- rhombohedral InAg₃Sc₄ (R3̄m): r2SCAN energy of formation -0.34 eV/atom
- Ni4GeSi3 (Pm): r2SCAN energy of formation -0.41 eV/atom
- trigonal Nb₂Mn₄O₉ (P3̄c1): PBE+D3 (remark: D3 may have made this false) energy of formation -2.06 eV/atom
- trigonal PuKF₆ (P3̄1c): r2SCAN+U energy of formation -3.34 eV/atom
- tetragonal TiLa₂N₂Te₂ (I4/mmm): LDA (remark: doubtful: it includes the strain energy of another functional's geometry) energy of formation -1.68 eV/atom
- rhombohedral ordered Sr₁.₇₅Ca₀.₂₅P (R3m): HSE06 energy of formation -0.95 eV/atom
- tetragonal MoY₂N₄ (I4/mmm): r2SCAN energy of formation -1.18 eV/atom
- 2H-CuYO₂ (P6₃/mmc): RPA@r2SCAN energy of formation -2.66 eV/atom
- orthorhombic MnSe (Amm2): r2SCAN energy of formation -0.83 eV/atom; vs measured: MnSe (Fm-3m): formation enthalpy -178 kJ/mol, or -0.922 eV/atom
- rhombohedral Ga₄Ge (R3̄m), spin-restricted: r2SCAN+rVV10 energy of formation 0.21 eV/atom
- monoclinic Th₃ScP₂O₃N (P2₁/m): r2SCAN energy of formation -2.87 eV/atom
- cubic BiNiMgLi (F4̄3m): HSE06 energy of formation -0.28 eV/atom
- MgCoTeO6 (P-31c): r2SCAN+U energy of formation -1.54 eV/atom
- triclinic Rh₂Ge₃Te₃ (P1): r2SCAN+rVV10 energy of formation -0.38 eV/atom
- rhombohedral ordered In₀.₆Ga₀.₂Al₀.₂As (R3m): PBEsol energy of formation -0.24 eV/atom
- hexagonal CuMoP₂ (P6₃/mmc): r2SCAN energy of formation -0.34 eV/atom
- rhombohedral Al₄CuLuGe₂ (R3̄m): N12 (remark: doubtful: it includes the strain energy of another functional's geometry) energy of formation -0.25 eV/atom
- monoclinic Sn₄Cu₂Pd (C2/m): HSE06 energy of formation -0.19 eV/atom
- cubic Al₃RuSc (Pm3̄m): r2SCAN energy of formation -0.69 eV/atom
- orthorhombic Ru₂NdB₂ (Fddd): r2SCAN energy of formation -0.58 eV/atom
- orthorhombic AuTlSe (Imma): r2SCAN+rVV10 energy of formation -0.27 eV/atom
- ZrSnS2Te2 (Cc): SevenNet-l3i5 (machine-learned potential) (remark: doubtful: it relaxed to a cell whose proportions differ from the given one's by over 8%) energy of formation -0.72 eV/atom
- orthorhombic Sr₂TeO₅ (Cmcm): r2SCAN energy of formation -2.21 eV/atom
- monoclinic HgAgI₃ (C2/m): r2SCAN+rVV10 energy of formation -0.28 eV/atom
- Ca2DyS3 (P-3m1): r2SCAN energy of formation -2.45 eV/atom
- rhombohedral MnNi (R3̄m): HSE06 energy of formation 0.08 eV/atom
- rhombohedral TaTi₂WC₄ (R3m): HSE06 (remark: doubtful: it includes the strain energy of another functional's geometry) energy of formation -0.68 eV/atom
- monoclinic SnPuBr₆ (C2/m): r2SCAN+rVV10 energy of formation -1.27 eV/atom
- Ti6RhCu (I4/mmm): LDA (remark: doubtful: it includes the strain energy of another functional's geometry) energy of formation -0.24 eV/atom
- tetragonal NiSc₂La (P4/mmm): PBEsol energy of formation -0.20 eV/atom
- orthorhombic InRbBr₂ (Pmmn): r2SCAN+rVV10 energy of formation -1.32 eV/atom
- SrZnInGe2 (Imm2): optB88-vdW energy of formation -0.28 eV/atom